First-principles data

According to r2SCAN+rVV10 with HSE06 band edges, the tellurium vacancy in NaPrTe2 (Fd-3m, #227) (Δμ at the growth limit of lowest defect ΔHf) (remark: further charges may be stable) has a formation energy in the +2 charge state with the Fermi level at the valence band maximum of -0.98 eV and a formation energy in the +1 charge state with the Fermi level at the valence band maximum of 0.14 eV.
At the r2SCAN + spin-orbit coupling level, Ca3Al2Si2 (Immm) (remark: The undoped crystal's own electrons and holes change the coefficient by 10 μV/K or more up to 10²¹ per cm³ at 300 K, up to 10²¹ at 600 K and up to 10²¹ at 900 K, and the second set's often at heavier doping and lower temperature too. Those values, of which some even have their sign reversed, hang on the overlap, and on giving electrons and holes the same relaxation time. r2SCAN can close a real gap. HSE06 gives these bands no gap) shows a Seebeck tensor component Saa at 300 K without doping of -4 uV/K, a Seebeck tensor component Saa at 600 K without doping of -10 uV/K, a Seebeck tensor component Saa at 900 K without doping of -17 uV/K, an intrinsic Sbb(300 K) of 4 uV/K and an intrinsic Sbb(900 K) of 11 uV/K.
According to a photodiode's simulation (drift-diffusion, with HSE06's gap and AMSET on r2SCAN's bands), BaMoTeO5F2 (P2_1/c, #14) has a PD bandwidth of 0.29 GHz, a product of 3 dB bandwidth and QE of 0.29 GHz, a saturation photocurrent density of 36.9 A/cm² and a quantum efficiency at a wavelength of 193 nm of 100 %.
At the r2SCAN with HSE06 band edges level, interstitial H in CdZn3S4 (P-43m) (in the growth that favours it most) shows a formation energy in the +1 charge state with the Fermi level at the valence band maximum of 0.24 eV and a formation energy in the -1 charge state with the Fermi level at the valence band maximum of 4.54 eV.
At the r2SCAN meta-GGA level, a HfTeO5(10-2) slab (C2/c, #15) shows a γ_surf of 1.08 J/m2.
At the r2SCAN meta-GGA level, La2Pd3ZnGa4 (P-4m2, #115) shows a volume per atom of 19.6 Å³ per atom.
At the r2SCAN meta-GGA level, Zn3(BO3)(PO4) (Cm, #8) shows an rms displacement of Zn along the a axis at 298 K of 0.089 angstrom, a Zn rms displacement from equilibrium along b, ⟨u_b²⟩^(1/2), at 298 K of 0.095 angstrom, an rms displacement of Zn along c at 298 K of 0.092 angstrom, an rms displacement of B along the a axis at 298 K of 0.074 angstrom, a B rms displacement from equilibrium along b, ⟨u_b²⟩^(1/2), at 298 K of 0.093 angstrom and an rms displacement of B along c at 298 K of 0.075 angstrom.
According to r2SCAN meta-GGA, BaMgIrGa2 (P4/mmm, #123) has an unscreened free-carrier plasma energy ħω_p of 2.71 eV, a minimum unscreened plasma energy over polarizations of 2.62 eV, a lowest plasmon frequency of 12.23 eV, a percentage of solar radiation absorbed by an opaque slab of 59 %, a T_vis of a 10 nm film of 29 % and a width of the energy range where the principal components of Re ε differ in sign of 0.00 eV.
At the r2SCAN meta-GGA level, Rb4AgZn3F12 (Im-3m) shows an absorption cross section per unit volume of a small sphere in water from 400 to 700 nm of 3.5 μm²/μm³ and an absorption cross section per unit volume of a small sphere in water from 700 to 1350 nm of 3.8 μm²/μm³.
At the r2SCAN+rVV10 level, Cs7Cd3Br13 (I4/mcm) shows an isochoric specific heat capacity (298 K) of 0.245 J/(g K).
According to rVV10, BClBrI (P2_1/m, #11) has a lowest Γ-point phonon frequency excluding acoustic modes (imaginary reported as negative) of 24.27 cm-1.
According to HISS, Hf2TiCN (R3m, #160) has a calculated VBM–CBM gap of 0.00 eV.
At the r2SCAN meta-GGA level, La2Pd2AsP (P-6m2, #187) shows a CIE 1976 lightness of 74, a CIELAB a* of 1, a CIE 1976 b* coordinate of 9 and a chroma (C*ab) of 9.
At the r2SCAN meta-GGA level, CaLaGa3OS6 (P21) shows an electron Fröhlich parameter αe of 1.64, an electron-polaron binding energy Eb of 63 meV, an effective mass of the electron polaron of 0.87 m_0 and a mean LO phonon frequency ωLO of 38 meV.
According to r2SCAN meta-GGA, TaNbIn (I4mm, #107) has an average interband ε₂ between 800 and 2500 nm of 27.
At the HSE06 + spin-orbit coupling level, Ag2Sc2ZrS6 (P-31m, #162) shows a Seebeck tensor component Saa at 900 K without doping of -71 uV/K and an undoped c-axis Seebeck coefficient at 900 K of 586 uV/K.
According to HSE06+BSE, Li3WO3F3 (R3) has a binding energy of the lowest zero-momentum exciton of 2.944 eV, a lowest bright exciton energy of 4.217 eV and a BSE refractive index at 589 nm of 1.804.
According to r2SCAN+rVV10, Tl3Pu3HfS8 (R-3m, #166) has an E_f of -1.57 eV/atom.
According to r2SCAN meta-GGA, Ti7In5 (C2/m, #12) has a ρλ product along the least favorable axis of 58.3 ×10⁻¹⁶ Ω m².
According to r2SCAN with HSE06 band edges, the arsenic vacancy in skutterudite CoAs3 (remark: further charges may be stable) has a no. of unpaired electrons for defect charge -1 of 2.
According to r2SCAN meta-GGA, YMoN3 (C2/c, #15) has a maximum polar-mode LO frequency ωLO of 1012 cm-1.
At the r2SCAN meta-GGA level, MgV4Ru5 (P4/mmm) shows a Vzz(Mg) of 0.06 ×10²¹ V/m², an EFG asymmetry parameter η at the Mg site of 0.00, an absolute value of the nuclear quadrupole coupling constant of magnesium of 0.297 MHz and a maximum magnesium nuclear quadrupole resonance (NQR) frequency of 0.089 MHz.
At the HSE06 hybrid DFT level, a molybdenum-for-tungsten substitution in a-W–O (25 at.% W and 75 at.% O) (avg. over sites) (remark: this method failed its lab check; a learned potential made the glass) shows a charge-state transition level (+/0) referenced to the VBM of 0.88 eV, a charge-state transition level (+/0) under the CBM of 2.89 eV, a charge-state transition level (0/-) referenced to the VBM of 3.26 eV, a charge-state transition level (0/-) under the CBM of 0.51 eV, a charge-state transition level (-/2-) referenced to the VBM of 3.58 eV and a charge-state transition level (-/2-) under the CBM of 0.19 eV.
According to HSE06 hybrid DFT, Ag2Mn3(P2O7)2 (P-1, #2) has a clamped-ion dielectric permittivity ε(∞) of 3.06, a refractive index of 1.75, a Δn of 0.017, a normal-incidence reflectivity from ε∞ of 0.074 and an electronic polarisability of 26.6 Å³ per formula unit.